Calculated properties

CaNiC2 (P4/mmm, no. 123) by r²SCAN -> unit cell volume (4 atoms) 63.76 Å³
CoIr3Sb4Te4 (R3) by PBEsol -> unit cell volume (hexagonal axes) 767.8 Å³, number of atoms in the cell 36, volume per atom 21.33 Å³
TaGe2 (P4/nmm, no. 129) by optB86b-vdW -> unit cell volume 103.5 Å³, number of formula units Z 2
PbCl2-type SnCl2 by HSE06 -> unit cell volume (12 atoms) 355.9 Å³